## orthorhombic GaAu3Cu4 in Immm
r2SCAN results
4p-projected electron count per Ga site in the occupied bands: 2.5
centre of gravity of the occupied Ga 4p states with respect to the Fermi energy: -4.57 eV